DFT results

WNi7 in P-6m2, hexagonal was studied in EAM (force field), where its volume of the unit cell equals 92.11 Å³, its number of atoms in the cell equals 8 and its volume per atom equals 11.51 Å³.
RbNiO2 in C2/m was studied in r2SCAN+U, where its volume of the unit cell equals 310.1 Å³ and its number of atoms in the cell equals 16.
Within rVV10, C17H13F3O5S in P-1, triclinic is found to have a conventional cell volume (Z = 2) of 788.1 Å³.
Within PET-MAD-S 1.6 (machine-learned potential), ordered ZnS0.5Se0.5 in R3m, rhombohedral is found to have a cell volume (hexagonal axes, 12 atoms) of 253.6 Å³.
Within r2SCAN, Rh2InSb in Fm-3m, cubic is found to have a cell volume V of 271.5 Å³ and a number of atoms in the cell of 16.
Within r2SCAN+rVV10, SrSn3Sb4 in Pnma, orthorhombic is found to have a cell volume of 1028 Å³ and a number of formula units Z of 4.
InPtPd2 in P4/mmm, tetragonal was studied in PBEsol, where its volume of the unit cell equals 62.90 Å³ and its number of atoms in the cell equals 4.
Within r2SCAN, ordered PbZnSe1.5Te0.5 in C2, monoclinic is found to have a unit cell volume of 499.0 Å³, a number of atoms in the cell of 16 and a volume per atom of 31.19 Å³.
Within PBEsol, Zr2ZnN in Cmcm, orthorhombic is found to have a unit cell volume (Z = 4) of 243.4 Å³.
LaYAl2O6 in I-42m, tetragonal was studied in PBE, where its unit cell volume equals 214.2 Å³ and its number of atoms in the cell equals 20.
Within SCAN+rVV10, Ti3Zn2Ga in P4/mmm, tetragonal is found to have a conventional cell volume of 90.07 Å³, a number of atoms in the cell of 6 and a volume per atom of 15.01 Å³.
MgCd3Te4 in I-42m, tetragonal was studied in HSE06, where its cell volume V equals 558.8 Å³ and its number of formula units Z equals 2.
rutile HfO2 was studied in PBE, where its unit cell volume (Z = 2) equals 75.13 Å³ and its volume per atom equals 12.52 Å³.
Within MACE-MPA-0 (machine-learned potential), CuScSi2O6 in C2/c, monoclinic is found to have a volume of the unit cell (40 atoms) of 591.5 Å³.
Within LDA, chalcopyrite ZnSiAs2 in I-42d is found to have a cell volume V of 334.4 Å³ and a number of formula units Z of 4.
Within r2SCAN, NbPtGe in Pnma, orthorhombic is found to have a unit cell volume of 192.3 Å³ and a number of formula units Z of 4.
RbPS2 in Cc, monoclinic was studied in Hartree-Fock, where its volume of the unit cell equals 568.8 Å³, its number of atoms in the cell equals 16 and its volume per atom equals 35.55 Å³.
Within PBEsol, ordered Ga0.5In0.5As in P3m1, trigonal is found to have a cell volume of 204.2 Å³ and a number of atoms in the cell of 8.
RaCu2S2 in I4/mmm, tetragonal was studied in HSEsol, where its unit cell volume equals 193.8 Å³, its number of formula units Z equals 2 and its volume per atom equals 19.38 Å³.
DyNi4B4 in P4_2/nmc, tetragonal was studied in PBE, where its cell volume V equals 178.6 Å³, its number of formula units Z equals 2 and its volume per atom equals 9.920 Å³.
GaB2NSb2 in P3m1, trigonal was studied in SOGGA, where its unit cell volume (6 atoms) equals 95.76 Å³.
Within r2SCAN+rVV10, Al2(SeO3)3·6H2O in P-62c is found to have a cell volume of 694.4 Å³, a number of formula units Z of 2 and a volume per atom of 10.85 Å³.
K8NaLi3Sb4 in Imm2 was studied in PBEsol, where its volume of the conventional unit cell equals 1096 Å³ and its number of formula units Z equals 2.
Within LDA, LaCuOTe in P4/nmm, tetragonal is found to have a cell volume (Z = 2) of 151.9 Å³ and a volume per atom of 18.99 Å³.